crystal & symmetry & method & result \\
\hline
rhombohedral SnHg$_3$Li$_3$ & No. 160 & r²SCAN+rVV10 & unit-cell volume (hexagonal axes) 401.7 Å³; number of formula units Z 3; volume per atom 19.13 Å³ \\
rock-salt LiBr & Fm-3m & GGA-PBEsol & volume of the conventional unit cell (8 atoms) 158.4 Å³ \\
orthorhombic Ga$_2$In$_3$PSb$_4$ & No. 44 & r²SCAN & volume of the conventional unit cell (20 atoms) 612.3 Å³ \\
rhombohedral Al$_3$ScN$_4$ & No. 160 & r²SCAN+D3(BJ) & unit cell volume (hexagonal axes, 24 atoms) 270.6 Å³; volume per atom 11.28 Å³ \\